First-principles data

MACE-MPA-0 (machine-learned potential) run on monoclinic HfSe2Te2Zr [P2/m, No. 10] (remark: doubtful: it relaxed to a cell whose proportions differ from the given one's by over 8%) finished: volume of the conventional unit cell = 198.6 Å³, number of formula units Z = 1, volume per atom = 33.09 Å³
r2SCAN+rVV10 run on trigonal As2HgO6 [P-31m, No. 162] finished: volume of the conventional unit cell (Z = 1) = 102.2 Å³, volume per atom = 11.36 Å³
r2SCAN run on tetragonal Eu2I6Pb [P42/m, No. 84] finished: volume of the conventional unit cell = 1183 Å³, number of atoms in the cell = 18, volume per atom = 65.71 Å³
vdW-DF2 run on orthorhombic PtTa [Pmma, No. 51] finished: volume of the conventional unit cell = 70.70 Å³, number of atoms in the cell = 4
r2SCAN run on rhombohedral Cu3P8Zr6 [R-3m, No. 166] finished: volume of the conventional unit cell (hexagonal axes) = 1786 Å³, number of formula units Z = 6, volume per atom = 17.51 Å³
PBEsol run on rhombohedral AsBiScY [R3m, No. 160] finished: volume of the conventional unit cell (hexagonal axes) = 297.3 Å³, number of atoms in the cell = 12, volume per atom = 24.78 Å³
SevenNet-0+D3(BJ) (machine-learned potential) run on orthorhombic BiKO6Sn2 [Amm2, No. 38] finished: volume of the conventional unit cell = 277.5 Å³, number of formula units Z = 2
r2SCAN run on rhombohedral La4O9Sr3 [R3, No. 146] finished: volume of the conventional unit cell (hexagonal axes, Z = 3) = 893.3 Å³
HSEsol run on TiHfCr [Imma] finished: volume of the conventional unit cell (12 atoms) = 193.3 Å³
r2SCAN+rVV10 run on rhombohedral PScSeZr [R3m, No. 160] finished: volume of the conventional unit cell (hexagonal axes) = 234.3 Å³, number of atoms in the cell = 12
PET-MAD-S 1.6 (machine-learned potential) run on monoclinic Al2GaGeRhSc3Sn [Pm, No. 6] finished: volume of the conventional unit cell (Z = 1) = 165.1 Å³
r2SCAN+rVV10 run on ZnIn2Te4 [I-4] finished: volume of the conventional unit cell = 467.7 Å³, number of atoms in the cell = 14
RPBE run on tetragonal PbZn [P4/mmm, No. 123] (remark: doubtful: the k-mesh, or the interpolation on it, may be too coarse) finished: volume of the conventional unit cell (Z = 1) = 50.56 Å³, volume per atom = 25.28 Å³
r2SCAN run on rhombohedral BrCsF6 [R-3, No. 148] finished: volume of the conventional unit cell (hexagonal axes) = 430.6 Å³, number of atoms in the cell = 24, volume per atom = 17.94 Å³
HSE06+D3(BJ) run on monoclinic Cl6HgNb2 [C2/m, No. 12] finished: volume of the conventional unit cell (18 atoms) = 406.5 Å³
PBEsol run on tetragonal CrMnV4 [P4/mmm, No. 123] finished: volume of the conventional unit cell (Z = 1) = 72.37 Å³, volume per atom = 12.06 Å³
PBEsol run on trigonal Bi2Cu3 [P-3m1, No. 164] finished: volume of the conventional unit cell (5 atoms) = 98.40 Å³
r2SCAN run on monoclinic CaNaO3Sc [C2/m, No. 12] finished: volume of the conventional unit cell = 291.4 Å³, number of atoms in the cell = 24
r2SCAN run on tetragonal GeReSr [P4/nmm, No. 129] finished: volume of the conventional unit cell = 153.9 Å³, number of formula units Z = 2, volume per atom = 25.66 Å³
HSE06 run on monoclinic NaNiO2 [C2/c, No. 15] finished: volume of the conventional unit cell (16 atoms) = 155.0 Å³
r2SCAN run on orthorhombic AsGaO4 [C2221, No. 20] finished: volume of the conventional unit cell = 355.7 Å³, number of atoms in the cell = 24
r2SCAN+rVV10 run on orthorhombic S7Ti6 [Pmm2, No. 25] finished: volume of the conventional unit cell (13 atoms) = 201.5 Å³
PBE run on rhombohedral CNNbTi [R3m, No. 160] finished: volume of the conventional unit cell (hexagonal axes) = 125.9 Å³, number of atoms in the cell = 12, volume per atom = 10.49 Å³
MACE-MPA-0 (machine-learned potential) run on tetragonal AlGaSb2 [P-4m2, No. 115] finished: volume of the conventional unit cell = 119.4 Å³, number of formula units Z = 1, volume per atom = 29.84 Å³